DFT results

Mn2Co2Ni2Au2N in Fmmm was studied in PBEsol+SOC (remark: another spin order may be lower), where its net magnetic moment equals 9.08 μB/formula unit. Within r2SCAN+U+rVV10, CsRbV2Cl8 in R-3 is found to have a total moment μ_tot of 4.00 μB per formula unit. KHgAs in No. 194 was studied in HSEsol, where its total spin moment equals 0.00 μB per formula unit. Within r²SCAN, LaPd2Bi2 in No. 129 is found to have a net moment of 0.00 μB/formula unit.